DFT results

Task: estimate the r2SCAN meta-GGA result for Fe$_7$Ru$_3$PdNi$_3$ in P4mm, No. 99 (remark: doubtful; another spin order may be lower).
Answer: total magnetic moment 20.98 μB/formula unit

Q: What does DFT (PBEsol) give for rock-salt thorium monophosphide?
A: The total magnetic moment is 0.00 μB/formula unit.

Q: What does HSE06 hybrid DFT give for InThF$_7$ in C2, No. 5?
A: The total magnetic moment is 0.00 μB/formula unit.

Task: estimate the r2SCAN meta-GGA result for MnRh4Zn3 in Pmmm.
Answer: total magnetic moment 4.02 μB/formula unit

Task: estimate the DFT (PBEsol) result for CaCd$_2$P$_2$ in P$\bar{3}$m1, No. 164.
Answer: total magnetic moment 0.00 μB/formula unit

Q: What does r2SCAN+rVV10 give for CuHgSI in Pna2$_1$, No. 33?
A: The total magnetic moment is 0.00 μB/formula unit.

Q: What does r2SCAN+rVV10 give for CdIn$_4$Sb$_4$S in Cm, No. 8?
A: The total magnetic moment is 0.00 μB/formula unit.

Task: estimate the r2SCAN+U result for Ti$_3$Ta$_2$V$_4$WO$_{20}$ in Cmm2, No. 35 (remark: the magnetic order is undecided).
Answer: total magnetic moment 4.00 μB/formula unit

Q: What does WC give for FeCoAl$_2$ in P4/mmm, No. 123?
A: The total magnetic moment is 0.36 μB/formula unit.

Task: estimate the r2SCAN meta-GGA result for Hf3Bi in I-4.
Answer: total magnetic moment 0.00 μB/formula unit

Task: estimate the r2SCAN meta-GGA result for Mg$_2$CoZn$_3$ in R$\bar{3}$m, No. 166.
Answer: total magnetic moment 0.00 μB/formula unit

Task: estimate the r2SCAN meta-GGA result for Co3Sn2 in Pnma.
Answer: total magnetic moment 4.18 μB/formula unit

Q: What does r2SCAN meta-GGA give for Ta$_4$NiGa in P4/nbm, No. 125?
A: The total magnetic moment is 0.00 μB/formula unit.

Q: What does r2SCAN meta-GGA give for Ag$_2$GeTeS$_2$ in Cmc2$_1$, No. 36?
A: The total magnetic moment is 0.00 μB/formula unit.

Task: estimate the PBE+U result for RbHgMnF$_6$ in Imma, No. 74.
Answer: total magnetic moment 0.00 μB/formula unit

Q: What does r2SCAN+rVV10 give for PdCrSe3 in P-31m (remark: the magnetic order is undecided)?
A: The total magnetic moment is 0.52 μB/formula unit.